Simulation summary

Calculations on Sc6Al2N (Fm-3m) with r²SCAN (remark: the magnetic order is undecided) yield a net magnetization of 0.1 μB per atom.